First-principles data

triclinic Ca$_{3}$MgAs$_{2}$N$_{6}$ (P1, triclinic) / GGA-PBEsol / mean high-frequency relative permittivity: 5.031 / long-wavelength refractive index n$_{∞}$ averaged over polarisation directions: 2.243
Rb4SnPbAs4 (I222) / GGA-PBEsol (remark: doubtful) / mean high-frequency relative permittivity: 7.607 / long-wavelength refractive index n$_{∞}$ averaged over polarisation directions: 2.758
Sn3Si2GeN8 (Cm), at 2.5 GPa / GGA-PBEsol (remark: doubtful) / mean high-frequency relative permittivity: 6.944 / long-wavelength refractive index n$_{∞}$ averaged over polarisation directions: 2.635
orthorhombic SiGe$_{2}$ (C222$_{1}$, orthorhombic) / GGA-PBEsol (remark: doubtful) / mean high-frequency relative permittivity: 30.30 / long-wavelength refractive index n$_{∞}$ averaged over polarisation directions: 5.505
Cs3AgAuCl2Br3 (I4mm) / r²SCAN / mean high-frequency relative permittivity: 3.068 / long-wavelength refractive index n$_{∞}$ averaged over polarisation directions: 1.752
orthorhombic Ga$_{2}$TaAsO$_{8}$ (Cmmm, orthorhombic) / GGA-PBEsol (remark: doubtful) / mean high-frequency relative permittivity: 5.124 / long-wavelength refractive index n$_{∞}$ averaged over polarisation directions: 2.264
orthorhombic KNaCa$_{2}$F$_{2}$Br$_{4}$ (Amm2, orthorhombic) / r2SCAN+D4 / mean high-frequency relative permittivity: 2.586 / long-wavelength refractive index n$_{∞}$ averaged over polarisation directions: 1.608
orthorhombic TiGeSi$_{2}$O$_{8}$ (Immm, orthorhombic) / r²SCAN / mean high-frequency relative permittivity: 4.378 / long-wavelength refractive index n$_{∞}$ averaged over polarisation directions: 2.092
monoclinic SrN$_{3}$Cl (P2$_{1}$/m, monoclinic) / GGA-PBEsol / mean high-frequency relative permittivity: 3.330 / long-wavelength refractive index n$_{∞}$ averaged over polarisation directions: 1.825
monoclinic Mg$_{4}$ZnS$_{2}$Te$_{2}$Se (Cm, monoclinic) / r²SCAN / mean high-frequency relative permittivity: 4.825 / long-wavelength refractive index n$_{∞}$ averaged over polarisation directions: 2.197
RbBaHgSb (F-43m) / GGA-PBEsol (remark: doubtful) / mean high-frequency relative permittivity: 17.33 / long-wavelength refractive index n$_{∞}$ averaged over polarisation directions: 4.163
rhombohedral NaLaHfSnO$_{6}$ (R3, rhombohedral) / GGA-PBEsol / mean high-frequency relative permittivity: 4.490 / long-wavelength refractive index n$_{∞}$ averaged over polarisation directions: 2.119 / Δn (n$_{e}$ − n$_{o}$): -0.058
triclinic CsGeTeS$_{2}$ (P1, triclinic) / r2SCAN+D3(BJ)-ATM / mean high-frequency relative permittivity: 4.982 / long-wavelength refractive index n$_{∞}$ averaged over polarisation directions: 2.232
Sr5SSe4 (I4/mmm) / AK13 / mean high-frequency relative permittivity: 4.070 / long-wavelength refractive index n$_{∞}$ averaged over polarisation directions: 2.018 / Δn (n$_{e}$ − n$_{o}$): -0.001
β-TaNO, (010) biaxial strain, ε = -0.8% / SG4 / mean high-frequency relative permittivity: 8.893 / long-wavelength refractive index n$_{∞}$ averaged over polarisation directions: 2.982
triclinic Sr$_{2}$TlInBr$_{5}$Cl (P1, triclinic) / GGA-PBEsol / mean high-frequency relative permittivity: 3.578 / long-wavelength refractive index n$_{∞}$ averaged over polarisation directions: 1.892